{"compound": "tetragonal PtPdFeV", "space_group": "I4̄m2, no. 119", "method": "r2SCAN", "cell volume V (8 atoms) [Å³]": 112.6, "volume per atom [Å³]": 14.07}